Crystal, Space group, Case, Functional, Remark, ΔHf (EF = E_VBM + Eg/2) [eV]
YSbS3, P21/m, "Y_{Sb} center, in the growth limit that most favours this defect", r2SCAN+rVV10 with HSE06 band edges, -, 0.10
Sc3In3ZrSe8, R-3m, "Sn on In's site, in the growth that favours it most", r2SCAN+rVV10 with HSE06 band edges, -, 1.30
Cu3VTe3S, R3m, "Pm_{Cu} center, in the growth limit that most favours this defect", r2SCAN with HSE06 band edges, further charges may be stable, 2.82
aluminum vanadate, P-1, "Va_{V} center, Wyckoff 2i, x = 0.0, y = 0.5, z = 0.76, growth conditions giving the defect its lowest formation energy", r2SCAN with HSE06 band edges, further charges may be stable, 6.21
KZn2(BO3)Cl2, R32, "Vac_{Cl} center, in the growth limit that most favours this defect", r2SCAN with HSE06 band edges, -, 0.60
Ta2FePtSn2, I-42d, "Ge_{Sn} center, in the growth limit that most favours this defect", r2SCAN with HSE06 band edges, -, 0.64
BiGaTe, Cm, "As on Te's site, site 2a at 0.25 0 0.68, in the growth that favours it most", r2SCAN+rVV10 with HSE06 band edges, -, 0.49
GaAl7O12, R-3, "Cl_{O} center, Wyckoff position 18f (0.0, 0.16, 0.25), at the chemical potential limit most favorable to the defect", r2SCAN with HSE06 band edges, -, 4.07
HgZnS2, P-4m2, "Er_{Hg} center, in the growth limit that most favours this defect", r2SCAN with HSE06 band edges, -, 0.73
SrCaSi, Pnma, "H_{i} center, in the growth limit that most favours this defect", r2SCAN with HSE06 band edges, further charges may be stable, 0.71
orthorhombic lead zirconate, -, "Vac_{O} center, 4e (0, 0, 0.3), under optimal growth conditions for forming this defect", r2SCAN with HSE06 band edges, further charges may be stable, 0.96
ScInSe2, R3m, "Vac_{Sc} center, in the growth limit that most favours this defect", r2SCAN+rVV10 with HSE06 band edges, -, 0.39
Mg2Cd3TeS4, I-4m2, "Li_{Cd} center, Wyckoff 2a (0, 0, 0), at the chemical potential limit that most favors the defect", r2SCAN+rVV10 with HSE06 band edges, -, 0.15
hexagonal GST-147, -, "Vac_{Sb} center, 2d site at (1/3, 2/3, 0.15), at the chemical potential limit minimizing the defect formation energy", r2SCAN+rVV10 with HSE06 band edges, -, -0.60
RhTe6I3, R-3c, "Vac_{Te} center, atomic chemical potentials pinned by the products of host decomposition", r2SCAN+rVV10 with HSE06 band edges, further charges may be stable, 1.16